Simulation summary

Crystal & Space group & System & Functional & Remark & Result \\
\hline
Al$_{2}$F$_{11}$Sr$_{2}$Tl & I4/mmm, tetragonal & - & HSE06 hybrid DFT & - & calculated minimum direct band gap 7.22 eV; calculated E$_{gap}$ with SO coupling 6.84 eV; calculated minimum direct band gap with spin-orbit coupling 6.90 eV \\
CaGdLiS$_{3}$ & C2/m, monoclinic & - & r2SCAN meta-GGA & - & Li–S nearest-neighbor distance 2.43 Å; Gd–S nearest-neighbor distance 2.71 Å; Ca–S nearest-neighbor distance 2.89 Å \\
monoclinic O$_{2}$Zr & P2$_{1}$/c, monoclinic & at 300 kelvin & r2SCAN meta-GGA & - & median free path of the heat carriers 25 nm; median group velocity of heat-carrying phonons 3.6 km/s; median τ$_{ph}$ (heat carriers) 6.5 ps \\
AlLa$_{3}$MnS$_{7}$ & P6$_{3}$, hexagonal & - & r2SCAN meta-GGA & - & T$_{MF}$ 398 K; asymptotic Curie temperature -401 K; minimum spin-wave velocity 1.3 km/s \\
Al$_{8}$MoZn$_{5}$ & I$\bar{4}$m2, tetragonal & - & r2SCAN meta-GGA & - & Mo–Al nearest-neighbor distance 2.59 Å; Zn–Al nearest-neighbor distance 2.64 Å \\
SbSe$_{3}$Y(100) surface & Pnma, orthorhombic & - & r2SCAN meta-GGA & - & surface ionization energy 5.72 eV \\
xenotime-type AsLuO$_{4}$ & - & - & r2SCAN meta-GGA & - & energy above hull (E$_{hull}$) 0.0 meV atom⁻¹; atomisation energy per atom 5.67 eV/atom; theoretical density 6.91 g cm⁻³ \\
Na$_{5}$NpO$_{6}$ & C2/m, monoclinic & mobile holes (h⁺) & r2SCAN+SOC & The undoped crystal's own electrons and holes change the coefficient by 10 μV/K or more up to 10¹⁹ per cm³ at 900 K, and the second set's often at heavier doping and lower temperature too. Those values hang on the gap, and on giving electrons and holes the same relaxation time. r2SCAN usually makes a gap too narrow. HSE06 gives these bands a gap of 2.94 eV; The holes are so heavy that they may hop rather than move in bands, which the calculation assumes & thermoelectric power at 600 K and a carrier density of 1e+18 cm⁻³ 850 μV K⁻¹; thermoelectric power at 600 K and a carrier density of 1e+19 cm⁻³ 651 μV K⁻¹; thermoelectric power at 600 K and a carrier density of 1e+20 cm⁻³ 453 μV K⁻¹; thermoelectric power at 600 K and a carrier density of 1e+21 cm⁻³ 253 μV K⁻¹ \\
Br$_{2}$Sr$_{2}$Te & R$\bar{3}$m, rhombohedral & - & r2SCAN+D3(BJ) & - & calculated lowest direct bandgap 3.745 eV \\
ordered In$_{0.2}$Ga$_{0.8}$N & Cm, monoclinic & under 6 GPa pressure & DFT (PBEsol) & - & mean atomic volume 11.7 Å³ per atom \\
AgBi$_{2}$ClSe$_{3}$ & P2$_{1}$/m, monoclinic & - & r2SCAN+rVV10 & - & root-mean-square displacement of Ag along one axis at 298 K 0.155 Å; root-mean-square displacement of Bi along one axis at 298 K 0.121 Å; root-mean-square displacement of Se along one axis at 298 K 0.109 Å; root-mean-square displacement of Cl along one axis at 298 K 0.136 Å \\
C$_{5}$H$_{4}$Br$_{13}$Cu$_{5}$N & P$\bar{1}$, triclinic & - & r2SCAN+rVV10 & - & μ_0M_s 0.020 T \\